Within DFT-r2SCAN, Mg7MnScGa8Al7O32 (P1) is found to have a unit-cell volume of 552.2 Å³ and a number of atoms in the cell of 56.

Within BLYP, rock-salt BaS is found to have a unit-cell volume of 279.2 Å³ and a number of formula units Z of 4.

Al3P2As (P3m1) was studied in PET-OMAD-S (machine-learned potential), where its unit-cell volume equals 255.0 Å³, its number of atoms in the cell equals 12 and its volume per atom equals 21.25 Å³.

Within DFT-r2SCAN, MnCo5Al4 (R-3m) is found to have a unit-cell volume (hexagonal axes, Z = 3) of 342.3 Å³.

Within DFT-PBE, GaAl4Sb5 (R3m) is found to have a unit-cell volume (hexagonal axes) of 912.2 Å³ and a number of atoms in the cell of 30.

InGaTe3 (P63/mmc) was studied in PET-MAD-S 1.6+D3(BJ) (machine-learned potential), where its unit-cell volume equals 317.5 Å³, its number of atoms in the cell equals 10 and its volume per atom equals 31.75 Å³.

Ca2MnTiN4 (R-3m) was studied in DFT-r2SCAN, where its unit-cell volume (hexagonal axes) equals 267.8 Å³, its number of atoms in the cell equals 24 and its volume per atom equals 11.16 Å³.

SrLuAgSe3 (C2/m) was studied in PET-MAD-S 1.6 (machine-learned potential), where its unit-cell volume equals 614.2 Å³ and its number of formula units Z equals 4.

Within DFT-r2SCAN, In2F3 (C2/m) is found to have a unit-cell volume of 360.0 Å³, a number of formula units Z of 4 and a volume per atom of 18.00 Å³.

WCuAl4 (I4/mmm) was studied in DFT-r2SCAN, where its unit-cell volume (Z = 2) equals 211.2 Å³ and its volume per atom equals 17.60 Å³.

Within DFT-r2SCAN, MoRuB4 (P-6m2) is found to have a unit-cell volume of 54.96 Å³ and a number of atoms in the cell of 6.

Within DFT-r2SCAN, Hf7ZrO16 (P-1) is found to have a unit-cell volume of 555.4 Å³, a number of formula units Z of 2 and a volume per atom of 11.57 Å³.

Be2SnSiSbAs3 (P2221) was studied in r2SCAN+rVV10, where its unit-cell volume (16 atoms) equals 348.5 Å³ and its volume per atom equals 21.78 Å³.

CoNiAl2 (P4/mmm) was studied in DFT-r2SCAN, where its unit-cell volume equals 46.40 Å³, its number of formula units Z equals 1 and its volume per atom equals 11.60 Å³.

Within DFT-PBE, pyrite-type RuS2 is found to have a unit-cell volume (12 atoms) of 180.3 Å³.

K2AuBi (Cmcm) was studied in r2SCAN+rVV10, where its unit-cell volume (Z = 4) equals 548.2 Å³.

Within r2SCAN+rVV10, ScCoNi3As4 (R3m) is found to have a unit-cell volume (hexagonal axes, 189 atoms) of 2843 Å³.

Within r2SCAN+rVV10, K2Pa2PuSe6 (C2/m) is found to have a unit-cell volume (Z = 2) of 713.7 Å³.

ZrSn3Se8 (P2/m) was studied in HSE06+D3, where its unit-cell volume (Z = 1) equals 319.6 Å³.

YNi2Zn (Pmma) was studied in r2SCAN+rVV10, where its unit-cell volume (Z = 2) equals 125.5 Å³ and its volume per atom equals 15.69 Å³.

Within r2SCAN+U, RaCaFe4O7 (Cc) is found to have a unit-cell volume of 742.0 Å³, a number of atoms in the cell of 52 and a volume per atom of 14.27 Å³.

Al3InP2Sb2 (Cm) was studied in PET-OMat-S+D3(BJ) (machine-learned potential), where its unit-cell volume equals 410.0 Å³, its number of formula units Z equals 2 and its volume per atom equals 25.63 Å³.

NaCa3RuO6 (R-3c) was studied in DFT-r2SCAN, where its unit-cell volume (hexagonal axes) equals 817.7 Å³, its number of formula units Z equals 6 and its volume per atom equals 12.39 Å³.

Within DFT-PBEsol, Ca2TiMoO6 (Fm-3m) is found to have a unit-cell volume (Z = 4) of 468.3 Å³.